Calculated properties

## intermetallic ScPt4Au (F-43m)
SCAN+rVV10 results
unit cell volume: 393.4 Å³
number of formula units Z: 4

## intermetallic TaVCo4 (F-43m)
DFT (r2SCAN) results
volume of the unit cell: 294.5 Å³
number of formula units Z: 4